Compound & Symmetry & System & Theory & Remark & Result \\
\hline
Bi$_7$Br$_{12}$Ir & R$\bar{3}$m & - & r2SCAN+rVV10 & - & mean Bader charge (Bi) 1.09 e; mean Bader charge (Ir) -1.26 e; mean Bader charge (Br) -0.53 e \\
CHf$_2$Mg & R$\bar{3}$m & (11$\bar{2}$0) facet, 6.5 Å slab & PBEsol & - & computed band gap 0.00 eV \\
AlCdSSb & R3m & Hf$_{Cd}$ defect & the study of a defect in HSE06 (with r2SCAN+rVV10's lattice and size correction) & - & defect's deepest level by HSE06, from the nearer band edge 0.43 eV \\
CaFe$_3$O$_{13}$P$_3$ & P2$_1$/m & - & r2SCAN+U & - & computed band gap 2.34 eV \\
AlInTe$_3$ & Cc & Te$_{In}$ defect, in the growth regime where the defect forms most readily & r2SCAN+rVV10 with HSE06 band edges & further charges may be stable & formation energy with Fermi level at valence band top (charge +1) 0.86 eV; formation energy with Fermi level at valence band top (charge 0) 1.15 eV; formation energy with Fermi level at valence band top (charge -1) 1.78 eV; formation energy with Fermi level at valence band top (charge -2) 3.13 eV; formation energy with Fermi level at valence band top (charge -3) 4.54 eV \\
Bi$_{28}$K$_4$Sn$_{11}$Sr$_{28}$ & P23 & temperature: 100 & r2SCAN+rVV10 & - & lattice thermal conductivity along c at 100 K by the Boltzmann equation in r2SCAN 0.61 W/(m K) \\
BeSe$_2$Zn & I$\bar{4}$2d & Zn$_{Be}$ defect, in the growth regime where the defect forms most readily & r2SCAN with HSE06 band edges & - & formation energy with Fermi level at valence band top (charge 0) 0.13 eV; formation energy with Fermi level at valence band top (charge -2) 7.67 eV \\
thorium nitride fluoride (ThNF) & R$\bar{3}$m & (10$\bar{1}$0) facet, 6.9 Å slab & r2SCAN & - & surface ionization energy 4.20 eV \\
ErMn$_2$Si$_2$ & I4/mmm & - & r2SCAN & - & permittivity at 633 nm (ε1) 3.0; permittivity at 633 nm (ε2) 18 \\
a-Al$_2$O$_3$ with a largely disordered PbZn overlayer & - & - & r2SCAN with HSE06 band edges & a learned potential made the glass; doubtful & hole barrier 4.333 eV \\
MgZrIrCu & F-43m & - & r2SCAN & - & interband ε2 (0.5 eV) 51; interband ε2 (0.75 eV) 49; interband ε2 (1 eV) 34; interband ε2 (1.25 eV) 19; interband ε2 (1.5 eV) 10; interband ε2 (2 eV) 12 \\
C$_2$UV & Pnma & (110) facet & r2SCAN & - & surface energy 2.48 J/m2 \\